Calculated properties

According to HSE06 hybrid DFT, the (100) surface of Ac4CoCl5 in Immm (8.0 Å film) (remark: doubtful: this k-mesh is coarse for a metal) has a surface ionization energy of 2.8 eV.